Simulation summary

r²SCAN predicts that AuCd [P-3] has a volume of the unit cell of 338.9 Å³, a number of formula units Z of 9 and a volume per atom of 18.83 Å³.
PET-OMat-S (machine-learned potential) predicts that monoclinic Au3Cu [P2_1/m] has a volume of the unit cell of 264.5 Å³ and a number of formula units Z of 4.
vdW-DF-C09 predicts that trigonal Sn3SSe2 [P-3m1] has a volume of the unit cell of 158.3 Å³ and a number of formula units Z of 1.
mBEEF gives monoclinic Cs4AuI2Cl [P2/m] a volume of the unit cell (Z = 1) of 432.8 Å³.
r²SCAN predicts that trigonal Ti2VGeB4 [P3m1] has a volume of the unit cell (8 atoms) of 80.72 Å³.
r²SCAN predicts that cubic YOs2 [Fd-3m] has a volume of the unit cell (Z = 8) of 429.6 Å³.
PBE gives monoclinic KB2F7 [C2] a volume of the unit cell (20 atoms) of 397.6 Å³.
PBEsol gives tetragonal Fe5B2Si [I4/mcm] a volume of the unit cell of 299.7 Å³, a number of formula units Z of 4 and a volume per atom of 9.364 Å³.